Calculated properties

crystal & space group & system & theory & single-grain lattice thermal conductivity κ$_{l}$ (a axis, 100 nm grain) [W/(m·K)] & κ$_{L}$ ∥ b (within one 100 nm grain) [W/(m·K)] & lattice thermal conductivity κ$_{L}$ of an individual 100 nm crystallite along the c axis [W/(m·K)] \\
\hline
BaTlAsS$_{4}$ & P2$_{1}$/m, #11 & absolute temperature 300 K & r2SCAN+rVV10 & 0.35 & 0.54 & 0.35 \\
AgKP$_{2}$O$_{6}$ & P2$_{1}$/c, #14 & absolute temperature 300 K & r²SCAN & 0.59 & 0.65 & 1.0 \\
SnNa$_{4}$Se$_{4}$ & P$\bar{4}$2$_{1}$c, #114 & absolute temperature 300 K & r2SCAN+rVV10 & 0.74 & 0.74 & 0.72 \\
BaV4O9 & P2/c & at 300 K & r2SCAN+U & 1.7 & 3.6 & 3.2 \\
Sr3AlHO4 & I4/mcm & at 300 K & r²SCAN & 1.8 & 1.8 & 1.9 \\
CdSnGeAsP & P1 & at 300 K & r²SCAN & 2.2 & 2.0 & 1.4 \\
In$_{5}$AgTe$_{8}$ & P$\bar{4}$2m, #111 & absolute temperature 300 K & r2SCAN+rVV10 & 1.5 & 1.5 & 0.62 \\
Bi$_{2}$Ba$_{2}$O$_{2}$Se$_{3}$ & C2/m, #12 & absolute temperature 600 K & r2SCAN+rVV10 & 0.52 & 1.2 & 0.50 \\
BaBePO$_{4}$F & Cc, #9 & absolute temperature 600 K & r²SCAN & 1.1 & 1.0 & 1.6 \\
RuBi$_{2}$AgO$_{6}$ & R3, #146 & absolute temperature 300 K & r²SCAN & 1.1 & 1.1 & 1.0 \\
AlZnLa$_{3}$S$_{7}$ & P6$_{3}$, #173 & absolute temperature 600 K & r²SCAN & 0.75 & 0.75 & 1.0 \\
ordered CaZr$_{0.5}$Ti$_{0.5}$SiO$_{5}$ & P$\bar{1}$, #2 & absolute temperature 300 K & r²SCAN & 2.7 & 3.0 & 2.5 \\